Task: estimate the HSE06 result for Zn3HgSTe3 [#156].
Answer: unit-cell volume 225.5 Å³ and number of atoms in the cell 8

Task: estimate the PBE+D3(BJ) result for ZrMoS4 (zirconium molybdenum sulfide) [#8].
Answer: unit cell volume (Z = 2) 225.0 Å³

Q: What does r2SCAN+rVV10 give for 2H-niobium disulphide?
A: The unit-cell volume is 117.3 Å³ and the number of formula units Z is 2.

Q: What does GGA-PBEsol give for Al3GaPNAs2 [Amm2]?
A: The cell volume V is 300.7 Å³ and the number of formula units Z is 2.

Q: What does MACE-MPA-0 (machine-learned potential) give for ordered Zr0.5Hf0.5O2 [#123]?
A: The cell volume V is 66.97 Å³, the number of atoms in the cell is 6 and the volume per atom is 11.16 Å³.

Q: What does GGA-PBEsol give for AlNaAsH [#186]?
A: The cell volume (8 atoms) is 147.6 Å³.

Q: What does r²SCAN give for ZrW2AlC2 (zirconium tungsten aluminum carbide) [#194]?
A: The unit cell volume is 156.7 Å³ and the number of formula units Z is 2.

Task: estimate the GGA-PBEsol result for ordered HgSe0.25Te0.75 [#6].
Answer: volume of the unit cell 264.6 Å³ and number of atoms in the cell 8